DFT results

r2SCAN+rVV10 gives rhombohedral CaKRb3Cl6 in R-3c a principal EFG component V_zz at the Rb site of -1.42 ×10²¹ V/m², a η_Q(Rb) of 0.74, a Rb quadrupolar coupling magnitude of 4.58 MHz, a highest pure quadrupole resonance frequency of rubidium of 2.49 MHz, a principal EFG component V_zz at the K site of -1.72 ×10²¹ V/m² and a η_Q(K) of 0.00. r2SCAN predicts that rhombohedral SnKRb2F6 in R-3m has a principal EFG component V_zz at the K site of -0.62 ×10²¹ V/m², a η_Q(K) of 0.00, a K quadrupolar coupling magnitude of 0.899 MHz and a highest pure quadrupole resonance frequency of potassium of 0.450 MHz. r2SCAN gives monoclinic SnAg2KF8 in P2/m a principal EFG component V_zz at the Sn site of 7.38 ×10²¹ V/m² and a η_Q(Sn) of 0.25. r2SCAN+rVV10 predicts that monoclinic AcLaNa2Se4 in P2/m has a principal EFG component V_zz at the La site of 3.15 ×10²¹ V/m², a η_Q(La) of 0.17, a La quadrupolar coupling magnitude of 15.7 MHz, a highest pure quadrupole resonance frequency of lanthanum of 3.35 MHz, a principal EFG component V_zz at the Ac site of 8.86 ×10²¹ V/m² and a η_Q(Ac) of 0.30. r2SCAN gives rhombohedral Hf3ScCa4As8 in R-3m a principal EFG component V_zz at the Sc site of -0.68 ×10²¹ V/m², a η_Q(Sc) of 0.00, a Sc quadrupolar coupling magnitude of 3.61 MHz, a highest pure quadrupole resonance frequency of scandium of 0.773 MHz, a principal EFG component V_zz at the Hf site of 3.92 ×10²¹ V/m² and a η_Q(Hf) of 0.92. r2SCAN predicts that hexagonal SnNiNb in P6_3/mmc has a principal EFG component V_zz at the Nb site of -16.9 ×10²¹ V/m², a η_Q(Nb) of 0.00, a Nb quadrupolar coupling magnitude of 131 MHz, a highest pure quadrupole resonance frequency of niobium of 21.8 MHz, a principal EFG component V_zz at the Ni site of -4.02 ×10²¹ V/m² and a η_Q(Ni) of 0.00. r2SCAN gives cubic Zn3Zr3C in Fd-3m a principal EFG component V_zz at the Zr site of -12.8 ×10²¹ V/m², a η_Q(Zr) of 0.17, a Zr quadrupolar coupling magnitude of 54.6 MHz, a highest pure quadrupole resonance frequency of zirconium of 16.3 MHz, a principal EFG component V_zz at the C site of -0.28 ×10²¹ V/m² and a η_Q(C) of 0.00. r2SCAN gives triclinic CuNi7Fe4 in P-1 a principal EFG component V_zz at the Cu site of 0.97 ×10²¹ V/m², a η_Q(Cu) of 0.88, a Cu quadrupolar coupling magnitude of 5.15 MHz and a highest pure quadrupole resonance frequency of copper of 2.89 MHz. r2SCAN gives tetragonal CuAgFr2F6 in I4/mmm a principal EFG component V_zz at the Fr site of 0.57 ×10²¹ V/m², a η_Q(Fr) of 0.00, a principal EFG component V_zz at the Ag site of -1.05 ×10²¹ V/m², a η_Q(Ag) of 0.00, a principal EFG component V_zz at the Cu site of 0.23 ×10²¹ V/m² and a η_Q(Cu) of 0.00. r2SCAN gives orthorhombic AlMnCa2S5 in Cmc2_1 a principal EFG component V_zz at the Mn site of -3.51 ×10²¹ V/m², a η_Q(Mn) of 0.77, a Mn quadrupolar coupling magnitude of 28.0 MHz, a highest pure quadrupole resonance frequency of manganese of 7.70 MHz, a principal EFG component V_zz at the Al site of -1.44 ×10²¹ V/m² and a η_Q(Al) of 0.81. r2SCAN gives monoclinic Ba2O2F2 in C2/m a principal EFG component V_zz at the Ba site of 2.21 ×10²¹ V/m², a η_Q(Ba) of 0.99, a Ba quadrupolar coupling magnitude of 12.6 MHz, a highest pure quadrupole resonance frequency of barium of 7.26 MHz, a principal EFG component V_zz at the O site of 29.0 ×10²¹ V/m² and a η_Q(O) of 0.01. r2SCAN predicts that monoclinic In3RhMg3 in C2/m has a principal EFG component V_zz at the Rh site of -3.57 ×10²¹ V/m² and a η_Q(Rh) of 0.56.